Computed values

crystal  space group  system  theory  remark  formation energy with Fermi level at valence band top (charge +4) [eV]  formation energy with Fermi level at valence band top (charge +3) [eV]
SnNb2O6  C2/c  interstitial Sn, in the growth that favours it most  r2SCAN with HSE06 band edges  further charges may be stable  -3.75  -2.21